formula & symmetry & method & result \\
\hline
F4HgRb & C2/c & DFT-r2SCAN & c-axis electron effective mass 14 mₑ; b-axis electron effective mass 16 mₑ \\
BiErO9W2 & Pnma & DFT-r2SCAN & c-axis electron effective mass 0.71 mₑ; b-axis electron effective mass 2.5 mₑ; electron effective mass along a 29 mₑ \\
BN2H7 & Pbcn & r2SCAN+rVV10 & b-axis electron effective mass 0.55 mₑ; electron effective mass along a 0.86 mₑ; c-axis electron effective mass 1.0 mₑ \\
AuO3Se & P-1 & r2SCAN+rVV10 & m_e* at 18° from a 1.2 mₑ; conduction-band effective mass at 9° from [11−1] 3.0 mₑ; conduction-band effective mass at 6° from [111] 8.1 mₑ \\